First-principles data

ordered Hf$_{0.5}$Ti$_{0.5}$O$_{2}$ [I4$_{1}$md]
functional: PET-OMat-S+D3(BJ) (machine-learned potential)
volume of the unit cell (24 atoms): 276.5 Å³

sodium peroxide (NaO) [P6$_{3}$/mmc]
functional: mBEEF
volume of the unit cell (8 atoms): 97.87 Å³
volume per atom: 12.23 Å³

M'-yttrium tantalate [P2/c]
functional: MACE-MPA-0+D3(BJ) (machine-learned potential)
volume of the unit cell: 149.3 Å³
number of atoms in the cell: 12

Hf$_{2}$O$_{3}$(CO$_{2}$)$_{3}$(CO$_{3}$) [P2$_{1}$/c]
functional: r²SCAN+rVV10
volume of the unit cell (Z = 4): 915.8 Å³

Cs$_{2}$Zn$_{3}$N$_{2}$S [P6/mmm]
functional: DFT-PBE
volume of the unit cell: 245.3 Å³
number of atoms in the cell: 8

La$_{4}$O$_{4}$SSe [P2/m]
functional: SevenNet-0 (machine-learned potential)
volume of the unit cell (Z = 1): 204.2 Å³
volume per atom: 20.42 Å³

MoP [P63/mmc]
functional: DFT (LDA)
volume of the unit cell (Z = 2): 55.70 Å³

ScSbS$_{3}$ [P2$_{1}$/m]
functional: r²SCAN+D3(BJ)
volume of the unit cell (10 atoms): 231.2 Å³

Yb$_{2}$Si$_{5}$N$_{8}$ [Pmn2$_{1}$]
functional: DFT-r2SCAN
volume of the unit cell: 353.7 Å³
number of formula units Z: 2
volume per atom: 11.79 Å³

Zr2Al3C4 [P63/mmc]
functional: DFT-r2SCAN
volume of the unit cell (18 atoms): 215.8 Å³

Ba5ZrN4F2 [Amm2]
functional: DFT-r2SCAN
volume of the unit cell: 531.6 Å³
number of atoms in the cell: 24

Ti3NbRh4 [Pmma]
functional: DFT-r2SCAN
volume of the unit cell: 241.0 Å³
number of atoms in the cell: 16

Mg$_{4}$HgO$_{5}$ [R$\bar{3}$m]
functional: r²SCAN+rVV10
volume of the unit cell (hexagonal axes): 637.2 Å³
number of formula units Z: 6
volume per atom: 10.62 Å³

Ge$_{8}$STe$_{7}$ [Pmmm]
functional: DFT-PBEsol
volume of the unit cell: 398.8 Å³
number of formula units Z: 1

LiGaAl [I4mm]
functional: DFT-r2SCAN
volume of the unit cell (6 atoms): 98.10 Å³

iron(III) oxide (Fe$_{2}$O$_{3}$) [C2/m]
functional: r²SCAN+U
volume of the unit cell (40 atoms): 451.6 Å³
volume per atom: 11.29 Å³

LiAgS [F$\bar{4}$3m]
functional: PET-OMAD-S (machine-learned potential)
volume of the unit cell: 204.5 Å³
number of atoms in the cell: 12
volume per atom: 17.04 Å³

Li3YP2 [P-3m1]
functional: MS2
volume of the unit cell: 94.48 Å³
number of atoms in the cell: 6

Sc2Si2O7 [P21/m]
functional: r²SCAN+rVV10
volume of the unit cell: 244.0 Å³
number of formula units Z: 2

Ba$_{2}$PdAg$_{2}$ [C2/m]
functional: DFT-r2SCAN
volume of the unit cell (20 atoms): 622.4 Å³

Ta$_{2}$Ni$_{4}$Al$_{5}$Ge [I4/mmm]
functional: SevenNet-0 (machine-learned potential)
volume of the unit cell (24 atoms): 331.4 Å³

hollandite-type RbRu$_{4}$O$_{8}$
functional: r²SCAN+rVV10
volume of the unit cell (Z = 2): 308.6 Å³
volume per atom: 11.87 Å³

LiFeIr$_{2}$ [Fm$\bar{3}$m]
functional: DFT-r2SCAN
volume of the unit cell: 201.3 Å³
number of formula units Z: 4

YFeSi [P4/nmm]
functional: DFT-r2SCAN
volume of the unit cell (6 atoms): 110.3 Å³